First-principles data

r2SCAN run on Y2Ta2C3 in No. 12 finished: interband ε2 (0.5 eV) = 26, interband ε2 (0.75 eV) = 18, interband ε2 (1 eV) = 15, interband ε2 (1.25 eV) = 15, interband ε2 (1.5 eV) = 15, interband ε2 (2 eV) = 15
r2SCAN run on ZrCoNiIn in F-43m finished: interband ε2 (3 eV) = 15, interband ε2 (5 eV) = 11
r2SCAN run on FeCo2GaN in P4/mmm finished: interband ε2 (0.5 eV) = 29, interband ε2 (0.75 eV) = 29, interband ε2 (1 eV) = 28, interband ε2 (1.25 eV) = 28, interband ε2 (1.5 eV) = 27, interband ε2 (2 eV) = 18
r2SCAN run on Pd6CuSe2 in No. 69 finished: interband ε2 (0.5 eV) = 95, interband ε2 (0.75 eV) = 54, interband ε2 (1 eV) = 41, interband ε2 (1.25 eV) = 32, interband ε2 (1.5 eV) = 24, interband ε2 (2 eV) = 19
r2SCAN run on NbFeSn in No. 216 finished: interband ε2 (3 eV) = 19, interband ε2 (5 eV) = 12
r2SCAN run on NaCl-type TmS finished: interband ε2 (3 eV) = 1.4, interband ε2 (5 eV) = 2.5
r2SCAN run on Y2HfIr4Ge3 in No. 115 finished: interband ε2 (0.5 eV) = 45, interband ε2 (0.75 eV) = 28, interband ε2 (1 eV) = 25, interband ε2 (1.25 eV) = 20, interband ε2 (1.5 eV) = 12, interband ε2 (2 eV) = 14
r2SCAN run on La4Pt3Au in No. 25 finished: interband ε2 (3 eV) = 12, interband ε2 (5 eV) = 8.2
r2SCAN run on Nb2Pd9Bi in No. 123 finished: interband ε2 (3 eV) = 24, interband ε2 (5 eV) = 7.4
r2SCAN+rVV10 run on La2YCBi in No. 123 finished: interband ε2 (3 eV) = 12, interband ε2 (5 eV) = 7.5
r2SCAN run on Ni2Si3 in No. 194 finished: interband ε2 (0.5 eV) = 48, interband ε2 (0.75 eV) = 25, interband ε2 (1 eV) = 13, interband ε2 (1.25 eV) = 12, interband ε2 (1.5 eV) = 10, interband ε2 (2 eV) = 11
r2SCAN run on TaNb2Au in No. 99 finished: interband ε2 (3 eV) = 17, interband ε2 (5 eV) = 12